DFT results

MgGa2GeN4 (space group I-42m), O on N's site, in the growth that favours it most / r2SCAN with HSE06 band edges / defect formation energy ΔHD,q (q = +1, EF = EV) -0.42 eV / defect formation energy ΔHD,q (q = 0, EF = EV) 2.98 eV / defect formation energy ΔHD,q (q = -1, EF = EV) 7.18 eV
CdB2O4 (space group #66) / r2SCAN / CBM effective mass 0.51 m0
H2TeO4 (space group #14) / r2SCAN+rVV10 shifted to the HSE06 gap / index of refraction at 589 nm along a principal axis tilted 52° from a 1.84 / n (E ∥ b, λ = 589 nm) 1.86 / principal refractive index at 589 nm (axis inclined 25° to c) 1.91
C18H8S6 (space group #14) / r2SCAN+rVV10 / hole effective mass mh* at 19° from the (001) normal 4.1 m0 / hole effective mass along b 6.0 m0 / valence-band hole effective mass at an angle of 19° to a 48 m0
Ce4Sb3 (space group #220) / r2SCAN+rVV10 / bare plasma frequency ωpl 0.79 eV / root-mean-square Fermi velocity 1.42 ×10⁵ m/s / figure of merit ρ0λ 127 ×10⁻¹⁶ Ω m² / current spin polarization 23 %
Sc4AuIn3 (space group P4/mmm) / r2SCAN / calculated band gap Eg 0.00 eV
3R-MoTe2, hydrogen interstitial, defect formation energy minimized over growth conditions / r2SCAN+rVV10 with HSE06 band edges (remark: further charges may be stable) / ΔHf (EF = E_VBM + Eg/2) 1.07 eV
C3H6Cl4CuN2O (space group #14) / r2SCAN+rVV10 / mean Cu Bader volume 10.6 Å³ / mean C Bader volume 9.1 Å³ / mean O Bader volume 15.8 Å³ / mean N Bader volume 13.1 Å³ / mean H Bader volume 3.3 Å³ / mean Cl Bader volume 29.5 Å³
FrAsN2 (space group #227) / PBEsol / lowest ω_opt(Γ) (< 0 if imaginary) -228.4 cm^-1
Cs2BeS2 (space group #14) / r2SCAN+rVV10 / CBM effective mass 0.45 m0
Li5AgSe3 (space group #15) / HSE06 / calculated minimum direct band gap 2.82 eV / calculated band-gap energy (incl. SOC) 2.75 eV
Rb2CoMnCl6 (space group R-3m) / r2SCAN+U / saturation magnetic polarisation Js 0.094 T